r²SCAN predicts that Ta3Cu3N (space group Fd-3m) has a n(Ta 5d) per atom summed over filled states of 3.9, a centre of gravity of the occupied Ta 5d states with respect to the Fermi energy of -2.83 eV, a n(Cu 3d) per atom summed over filled states of 9.7, a centre of gravity of the occupied Cu 3d states with respect to the Fermi energy of -3.24 eV, a n(N 2p) per atom summed over filled states of 4.0 and a centre of gravity of the occupied N 2p states with respect to the Fermi energy of -6.90 eV.